With PBE, we obtain for ZrSi2-type hafnium disilicide a formation enthalpy of -0.56 eV atom⁻¹. With r2SCAN+rVV10, we obtain for BaAlGeF in P3m1 a formation enthalpy of -1.81 eV atom⁻¹. Calculations on SrAg₂O₂ in I4₁/amd, no. 141 with r2SCAN yield a formation enthalpy of -1.28 eV atom⁻¹. With r2SCAN, we obtain for MgSiO₃ (magnesium metasilicate) in R3̄c, no. 167 a formation enthalpy of -2.80 eV atom⁻¹. Measurements on MgSiO3 (Pbca) find a formation enthalpy of -1546 kJ/mol (298 K). Calculations on MoTiTa in I4mm, no. 107 with SevenNet-0 (machine-learned potential) yield a formation enthalpy of -0.27 eV atom⁻¹. Calculations on CdCuCl₃ in R3̄c, no. 167 with r2SCAN+rVV10 yield a formation enthalpy of -1.07 eV atom⁻¹. With r2SCAN, we obtain for Sm2MnCrO6 in P21/c a formation enthalpy of -3.07 eV atom⁻¹. With r2SCAN+rVV10, we obtain for HgTlF₃ in Pm3̄m, no. 221 a formation enthalpy of -1.71 eV atom⁻¹. With r2SCAN, we obtain for Pb₂Na in P6/mmm, no. 191 a formation enthalpy of -0.17 eV atom⁻¹. With r2SCAN+U, we obtain for VMn₂NiO₆ in P1, no. 1 a formation enthalpy of -1.97 eV atom⁻¹. With PBE, we obtain for BiMgRb in P4/nmm, no. 129 a formation enthalpy of -0.48 eV atom⁻¹. Calculations on Al₄CO₃S in Cmc2₁, no. 36 with r2SCAN yield a formation enthalpy of -1.95 eV atom⁻¹. Calculations on MoO₃·H₂O in P2₁/c, no. 14 with r2SCAN+rVV10 yield a formation enthalpy of -1.65 eV atom⁻¹. Experimentally, H2MoO4 (P-1) has a formation enthalpy of -1046 kJ/mol (white form). With r2SCAN, we obtain for MoZnTeO₆ in P2₁2₁2, no. 18 a formation enthalpy of -1.67 eV atom⁻¹. With PBE, we obtain for Li3UN3 in P-31m a formation enthalpy of -0.85 eV atom⁻¹. With r2SCAN+rVV10, we obtain for HgPd₂Ac₂ in Pmmn, no. 59 a formation enthalpy of -0.77 eV atom⁻¹. Calculations on CaBa₂I₃Cl₃ in P31m, no. 157 with r2SCAN+rVV10 yield a formation enthalpy of -2.46 eV atom⁻¹. Calculations on LuScTaNbO8 in P2 with PBE yield a formation enthalpy of -3.14 eV atom⁻¹. Calculations on Zn₂MgP₂ in Ibca, no. 73 with r2SCAN yield a formation enthalpy of -0.43 eV atom⁻¹. Calculations on Sc₂AuGeTe₅ in P2/m, no. 10 with r2SCAN+rVV10 yield a formation enthalpy of -0.73 eV atom⁻¹. Calculations on BaFeI4 in I-42m with r2SCAN yield a formation enthalpy of -1.19 eV atom⁻¹. With r2SCAN, we obtain for TiCdCs₂Se₄ in Imm2, no. 44 a formation enthalpy of -1.33 eV atom⁻¹. Calculations on He₂MnMoF₆ in Fm3̄m, no. 225 with r2SCAN yield a formation enthalpy of -2.22 eV atom⁻¹. Calculations on Cu₄Cs₄Se₅ in C2/m, no. 12 (no spin) with r2SCAN yield a formation enthalpy of -0.76 eV atom⁻¹. With PBE, we obtain for CsCl-type CaPd in Pm3̄m, no. 221 a formation enthalpy of -0.65 eV atom⁻¹. With r2SCAN+rVV10, we obtain for Cs₂GeP₂ in Ibam, no. 72 a formation enthalpy of -0.53 eV atom⁻¹. With r2SCAN, we obtain for OsScBa₂O₆ in I4/mmm, no. 139 a formation enthalpy of -2.78 eV atom⁻¹. Calculations on TiNd₂N₂S₂ in Fmm2, no. 42 with r2SCAN yield a formation enthalpy of -2.06 eV atom⁻¹. With PET-OMat-S (machine-learned potential), we obtain for Ta₂NbCN₂ in P6̄m2, no. 187 a formation enthalpy of -0.92 eV atom⁻¹. With r2SCAN+rVV10, we obtain for CuYSrTe₃ in Cmcm, no. 63 a formation enthalpy of -1.42 eV atom⁻¹. With PET-OMat-S (machine-learned potential), we obtain for WVSi in F4̄3m, no. 216 a formation enthalpy of 0.59 eV atom⁻¹. With r2SCAN+rVV10, we obtain for ordered Ba₂Cd₀.₅Zn₀.₅As₂ in I222, no. 23 a formation enthalpy of -1.14 eV atom⁻¹.